First-principles data

## LaAu [Pnma]
PET-MAD (a learned potential that was trained on r²SCAN), at its own relaxed structure and not DFT's results
unit cell volume (Z = 4): 219.9 Å³

## V2TaNbC4 [P2/m]
PET-OMat-S (machine-learned potential) results
unit cell volume: 81.74 Å³
number of formula units Z: 1
volume per atom: 10.22 Å³

## Al4SnSiSe2 [I-4]
DFT-PBEsol results
unit cell volume: 399.2 Å³
number of formula units Z: 2

## HgAlGaSe2Te2 [C2]
DFT-HSE06 results
unit cell volume: 415.0 Å³
number of formula units Z: 2
volume per atom: 29.65 Å³

## magnesium sulfide (MgS) [P6_3/mmc]
DFT-r2SCAN results
unit cell volume: 84.48 Å³
number of formula units Z: 2
volume per atom: 21.12 Å³

## W3Pb [Pm-3n]
DFT-r2SCAN results
unit cell volume: 138.1 Å³
number of atoms in the cell: 8

## VWFe2 [P4/mmm]
PET-OMat-S (machine-learned potential) results
unit cell volume: 49.67 Å³
number of formula units Z: 1

## CsCuO [Cmcm]
r²SCAN+U results
unit cell volume: 311.5 Å³
number of atoms in the cell: 12

## ScPSe2S2 [P-1]
r²SCAN+rVV10 results
unit cell volume: 278.0 Å³
number of formula units Z: 2
volume per atom: 23.17 Å³

## cesium nitrite (CsNO2) [Imm2]
r²SCAN+rVV10 results
unit cell volume (Z = 2): 196.2 Å³

## TiMo2 [Fd-3m]
DFT-r2SCAN results
unit cell volume: 402.4 Å³
number of formula units Z: 8

## ordered VSe0.25S0.75 [Pm]
DFT-PBEsol results
unit cell volume: 108.4 Å³
number of atoms in the cell: 8